Computed values

With r2SCAN with HSE06 band edges, we obtain for a Sr vacancy in SrMgSbF [P4/nmm, #129] a transition level above valence band (0/-1) of 0.03 eV, a transition level below conduction band (0/-1) of 1.65 eV, a transition level above valence band (-1/-2) of 0.13 eV and a transition level below conduction band (-1/-2) of 1.56 eV. Calculations on interstitial H in Bi25GaO39 [P1] with HSE yield a transition level above valence band (+1/-1) of 2.85 eV and a transition level below conduction band (+1/-1) of 0.57 eV. With r2SCAN+rVV10 with HSE06 band edges, we obtain for Ag on the Cd site in RbCdCl3 (rubidium cadmium chloride) [Pnma, #62] a transition level above valence band (+1/0) of 0.84 eV, a transition level below conduction band (+1/0) of 4.28 eV, a transition level above valence band (0/-1) of 2.13 eV and a transition level below conduction band (0/-1) of 2.99 eV. Calculations on Ni on the Mg site in ordered Mg0.75Hg0.25Te [P-43m, #215] with HSE yield a transition level above valence band (0/-1) of 1.49 eV and a transition level below conduction band (0/-1) of 0.50 eV. Calculations on Os on the Mg site in LiMg4Os2H13 [P63/mmc, #194] (atomic position 4e: 0, 0, 0.15) with r2SCAN with HSE06 band edges (remark: further charges may be stable) yield a transition level above valence band (+1/0) of 2.03 eV, a transition level below conduction band (+1/0) of 2.56 eV, a transition level above valence band (0/-2) of 2.85 eV, a transition level below conduction band (0/-2) of 1.74 eV, a transition level above valence band (-2/-4) of 3.79 eV and a transition level below conduction band (-2/-4) of 0.80 eV. With HSE, we obtain for a native O interstitial in Ba2ZnO3 [C2/c, #15] (remark: further charges may be stable) a transition level above valence band (0/-2) of 2.22 eV and a transition level below conduction band (0/-2) of 2.19 eV. Calculations on La on the Ca site in CaGa2O4 (calcium gallate) [Pna21, #33] (Wyckoff position 4a (0.11, 0.0, 0)) with r2SCAN with HSE06 band edges yield a transition level above valence band (+1/0) of 4.83 eV and a transition level below conduction band (+1/0) of 0.04 eV. With PBE0, we obtain for the complex formed by F on the O site and F on the O site in θ-alumina a transition level above valence band (+2/0) of 5.69 eV, a transition level above valence band (0/-1) of 6.56 eV and a transition level above valence band (-1/-2) of 6.85 eV. With r2SCAN+rVV10 with HSE06 band edges, we obtain for a Br vacancy in cesium bismuth bromide perovskite (Wyckoff site 6i, x = 0.16, y = 0.84, z = 0.66) a transition level above valence band (+1/0) of 1.87 eV, a transition level below conduction band (+1/0) of 1.27 eV, a transition level above valence band (0/-1) of 2.79 eV and a transition level below conduction band (0/-1) of 0.34 eV. Calculations on an O vacancy in ordered PbZr0.25Ti0.75O3 [I4mm, #107] (Wyck. 4b, frac. coords. 0 0.5 0.07) with HSE (remark: further charges may be stable) yield a transition level above valence band (+2/0) of 2.81 eV and a transition level below conduction band (+2/0) of 0.52 eV. With HSE, we obtain for N on the Te site in InGa2Te3 [C2/m, #12] (Wyckoff site 4i, x = 0.15, y = 0, z = 0.05) a transition level above valence band (+1/0) of 0.21 eV, a transition level below conduction band (+1/0) of 1.40 eV, a transition level above valence band (0/-1) of 0.24 eV and a transition level below conduction band (0/-1) of 1.38 eV. Calculations on the complex formed by interstitial F and S on the O site in monoclinic hafnium oxide [P21/c, #14] with HSE (remark: S_O–F_i(+6) can rearrange into a lower defect; S_O–F_i(+6) may not be converged; S_O–F_i(+5) can rearrange into a lower defect; the host may rearrange around S_O–F_i(+5); S_O–F_i(+5) may not be converged; S_O–F_i can rearrange into a lower defect) yield a transition level above valence band (+6/+5) of 0.36 eV and a transition level below conduction band (+6/+5) of 5.33 eV. Calculations on In on the Sr site in Sr2InTaO6 [C2/m, #12] with DD-RSH-CAM yield a transition level above valence band (+1/-1) of 4.14 eV, a transition level below conduction band (+1/-1) of 2.97 eV, a transition level above valence band (-1/-3) of 5.92 eV and a transition level below conduction band (-1/-3) of 1.18 eV. Calculations on O vacancy in Sn(SeO3)2 [P21/c] (site 4e at 0.28 0.16 0.2) with r2SCAN with HSE06 band edges yield a transition level above valence band (-1/-2) of 3.97 eV and a transition level below conduction band (-1/-2) of 0.98 eV. Calculations on F on the Se site in Bi4(P2Se6)3 [P-1, #2] (Wyckoff site 2i, x = 0.17, y = 0.78, z = 0.3) with r2SCAN+rVV10 with HSE06 band edges (remark: further charges may be stable) yield a transition level above valence band (+1/-1) of 1.42 eV and a transition level below conduction band (+1/-1) of 0.63 eV. With HSE, we obtain for Er on the Sr site in orthorhombic distrontium silicide [Pnma, #62] (4c lattice site at (0.15, 0.25, 0.58) in reduced coordinates) (remark: further charges may be stable; 4f levels left out) a transition level above valence band (+1/0) of 0.82 eV and a transition level below conduction band (+1/0) of 0.00 eV. With HSE, we obtain for interstitial H in CaMgGe2O6 [C2/c] a transition level above valence band (+1/-1) of 4.27 eV and a transition level below conduction band (+1/-1) of 0.90 eV. Calculations on F on Se's site in BaAg2GeSe4 [I222] with r2SCAN+rVV10 with HSE06 band edges yield a transition level above valence band (+1/-1) of 0.23 eV and a transition level below conduction band (+1/-1) of 0.70 eV. Calculations on N on the O site in cuspidine-type Pr4Ga2O9 (atomic position 4e: 0.07, 0.75, 0.89) with HSE (remark: 4f levels left out) yield a transition level above valence band (+3/+2) of 1.20 eV, a transition level below conduction band (+3/+2) of 3.95 eV, a transition level above valence band (0/-1) of 2.00 eV and a transition level below conduction band (0/-1) of 3.15 eV. Calculations on a Pb vacancy in PbS (lead sulfide) [Cmcm, #63] with r2SCAN+rVV10 with HSE06 band edges (remark: further charges may be stable) yield a transition level above valence band (+2/-2) of 0.47 eV and a transition level below conduction band (+2/-2) of 1.15 eV. With r2SCAN with HSE06 band edges, we obtain for S on the Zn site in ordered ZnSe0.8S0.2 [R3m, #160] (Wyckoff position 3a (0, 0, 0.6)) a transition level above valence band (+2/+1) of 0.04 eV, a transition level below conduction band (+2/+1) of 2.42 eV, a transition level above valence band (+1/0) of 0.43 eV, a transition level below conduction band (+1/0) of 2.03 eV, a transition level above valence band (0/-1) of 1.71 eV and a transition level below conduction band (0/-1) of 0.74 eV. With r²SCAN, we obtain for C on O's site in amorphous Sc2O3 (mean over sites) (remark: the same calculation in HSE06 failed its lab check; a learned potential made the glass) a transition level above valence band (0/-2) of 2.58 eV and a transition level above valence band (+1/-2) of 2.57 eV. With HSE, we obtain for a native Al interstitial in ScAl3C3 [P63/mmc, #194] (remark: further charges may be stable) a transition level above valence band (+3/+2) of 0.73 eV, a transition level below conduction band (+3/+2) of 0.02 eV, a transition level above valence band (+2/+1) of 0.74 eV, a transition level below conduction band (+2/+1) of 0.00 eV, a transition level above valence band (+1/0) of 0.74 eV and a transition level below conduction band (+1/0) of 0.00 eV. With HSE, we obtain for S vacancy in Dy3AgGeS7 [P63] (site 6c at 0.1 0.58 0.65) (remark: further charges may be stable; 4f levels left out) a transition level above valence band (+2/0) of 1.00 eV and a transition level below conduction band (+2/0) of 1.93 eV.